B10C3Gd2Hf5 [No. 65] by r²SCAN → total spin moment 13.37 μB/formula unit
potassium sodium oxide (K5Na7O6) [No. 5] by r²SCAN → total spin moment 0.00 μB/formula unit